Crystal	Space group	Case	observed	Method	Remark	Result
CuPtO2	Pmna	-	-	r2SCAN	-	√⟨u²⟩ per Cartesian component for Cu at 0 K 0.041 Å; √⟨u²⟩ per Cartesian component for Pt at 0 K 0.027 Å; √⟨u²⟩ per Cartesian component for O at 0 K 0.049 Å
GdTa3O9	P21/m	(10-1) surface, ending in 2 O over Gd and O, from the bulk band edges	-	r2SCAN	-	surface ionization potential 6.30 eV
Nb2O5	I4/m	-	Nb2O5 (phase not stated): density = 4.47 g/cm³, cohesive energy = 6.79 eV per atom	r2SCAN	-	volumetric mass density 3.91 g/cm3; cohesive energy per atom 6.67 eV per atom
stannite Cu2HgSnTe4	-	-	-	r2SCAN	-	atomic volume 30.2 Å3/atom
TlAgS	Pnma	-	-	r2SCAN+SOC	The undoped crystal's own electrons and holes change the coefficient by 10 μV/K or more up to 10¹⁸ per cm³ at 600 K and up to 10¹⁹ at 900 K, and the second set's often at heavier doping and lower temperature too. Those values, of which some even have their sign reversed, hang on the gap, and on giving electrons and holes the same relaxation time. r2SCAN usually makes a gap too narrow. HSE06 gives these bands a gap of 0.98 eV	undoped Seebeck coefficient at 300 K in the density-of-states scattering model -691 μV K⁻¹; undoped Seebeck coefficient at 600 K in the density-of-states scattering model -403 μV K⁻¹; undoped Seebeck coefficient at 900 K in the density-of-states scattering model -294 μV K⁻¹
ScHf2Rh3	P4/mmm	-	-	r2SCAN	-	unscreened Drude ħω_p 5.87 eV; minimum principal-axis bare plasma energy ħω_p,min 5.61 eV; lowest plasmon energy 11.94 eV; Q_LSP (−ε′/ε″) at 633 nm 0.34; solar absorptance of an opaque sample 42 %; daylight transmittance of a 10 nm film 47 %
elpasolite K2NaLuF6	-	-	-	r2SCAN	-	main component Vzz of the EFG tensor at K 0.00 ×10²¹ V/m²; main component Vzz of the EFG tensor at Na 0.00 ×10²¹ V/m²; main component Vzz of the EFG tensor at Lu 0.00 ×10²¹ V/m²; main component Vzz of the EFG tensor at F 0.42 ×10²¹ V/m²; asymmetry parameter η of the F EFG tensor 0.00
C7H5FN3S4	P-421m	-	-	r2SCAN+rVV10	-	average C Bader charge 0.41 e; average H Bader charge 0.04 e; average N Bader charge -1.33 e; average S Bader charge 0.40 e; average F Bader charge -0.68 e
Sr2FeMoO6 (strontium iron molybdate)	P21/c	-	-	HSE06	-	maximum absolute local magnetic moment on Fe (atomic-sphere integration) 3.98 Bohr magnetons; maximum absolute local magnetic moment on Mo (atomic-sphere integration) 0.43 Bohr magnetons
InP (indium(III) phosphide)	-	Cd incorporated on the In sublattice adjacent to Si incorporated on the In sublattice	-	HSE06	-	net spin magnetic moment ms at defect charge 0 0 Bohr magnetons
GaNbS2	P-6m2	-	-	r2SCAN	-	elastic tensor component C11 135 GPa; elastic tensor component C12 33.7 GPa; elastic tensor component C13 7.4 GPa; elastic tensor component C33 112 GPa; elastic tensor component C44 19.2 GPa
Y3WO6(BO3)	P63	-	-	r2SCAN	-	√⟨u²⟩ per Cartesian component for Y at 298 K 0.068 Å; √⟨u²⟩ per Cartesian component for W at 298 K 0.058 Å; √⟨u²⟩ per Cartesian component for B at 298 K 0.072 Å; √⟨u²⟩ per Cartesian component for O at 298 K 0.084 Å
BiI3 (bismuth iodide)	P-31m	Se incorporated on the I sublattice	-	HSE06	-	(+/−) transition level above the valence band 0.91 eV; (+/−) transition level below the conduction band 1.97 eV
Pt3O4 (triplatinum tetroxide)	Pm-3n	-	-	r2SCAN	may be too low, without LO-TO splitting	phonon cutoff frequency 704 1/cm
In3GaTeSe3	Pm	-	-	PET-OMat-S+D3(BJ) (machine-learned potential)	-	formation enthalpy -0.44 eV per atom
ScHf4N4	I4/m	-	-	r2SCAN	-	main component Vzz of the EFG tensor at Sc 2.86 ×10²¹ V/m²; asymmetry parameter η of the Sc EFG tensor 0.00; abs(CQ) for Sc 15.2 MHz; highest Sc NQR frequency 3.26 MHz; main component Vzz of the EFG tensor at Hf 4.43 ×10²¹ V/m²; asymmetry parameter η of the Hf EFG tensor 0.30